Computed values

1. CsBeF$_{3}$ (Pnma, #62): DFT (r2SCAN) largest linear electro-optic coefficient 0.00 pm/V, (n³r)_max 0.00 pm/V, maximum n³r/ε with ε along the applied field 0.00 pm/V
2. Sr3SnSe4 (Pmm2): r²SCAN and r²SCAN+rVV10 largest linear electro-optic coefficient 83.1 pm/V, (n³r)_max 1952 pm/V, maximum n³r/ε with ε along the applied field 62.5 pm/V
3. orthorhombic Ga$_{2}$Se$_{3}$ (Imm2, #44): r²SCAN and r²SCAN+rVV10 largest linear electro-optic coefficient 6.10 pm/V, (n³r)_max 111 pm/V, maximum n³r/ε with ε along the applied field 10.2 pm/V
4. CdAlSbSe (R3m, #160): r²SCAN and r²SCAN+rVV10 largest linear electro-optic coefficient 4.85 pm/V, (n³r)_max 113 pm/V, maximum n³r/ε with ε along the applied field 10.5 pm/V
5. AgGaSnTe$_{4}$ (I$\bar{4}$, #82): r²SCAN and r²SCAN+rVV10 largest linear electro-optic coefficient 10.7 pm/V, (n³r)_max 367 pm/V, maximum n³r/ε with ε along the applied field 28.7 pm/V
6. TlBSe$_{3}$ (Cc, #9): DFT (r2SCAN) largest linear electro-optic coefficient 8.71 pm/V, (n³r)_max 192 pm/V, maximum n³r/ε with ε along the applied field 9.94 pm/V
7. GaAlSe3 (Cc): r²SCAN and r²SCAN+rVV10 largest linear electro-optic coefficient 7.76 pm/V, (n³r)_max 127 pm/V, maximum n³r/ε with ε along the applied field 12.2 pm/V
8. In$_{3}$AsS$_{3}$ (Cm, #8): r²SCAN and r²SCAN+rVV10 largest linear electro-optic coefficient 7.06 pm/V, (n³r)_max 123 pm/V, maximum n³r/ε with ε along the applied field 7.00 pm/V
9. CdSbP (C2, #5): r²SCAN and r²SCAN+rVV10 largest linear electro-optic coefficient 3.90 pm/V, (n³r)_max 328 pm/V, maximum n³r/ε with ε along the applied field 17.2 pm/V